{"formula": "HeFeF3", "sg": "Pm-3m", "xc": "r²SCAN+U", "unit cell volume (5 atoms) [Å³]": 57.70}
{"formula": "Ag2 In4 Li1 Na1 S8", "sg": "C2", "xc": "GGA-PBEsol", "unit cell volume [Å³]": 772.6, "number of formula units Z": 2, "volume per atom [Å³]": 24.14}
{"formula": "Y2Se2Te", "sg": "I-4m2", "xc": "LDA", "unit cell volume [Å³]": 318.7, "number of formula units Z": 2}
{"formula": "Cl1 Ni1 Se2", "sg": "C2/m", "xc": "r²SCAN+rVV10", "unit cell volume [Å³]": 319.0, "number of atoms in the cell": 16}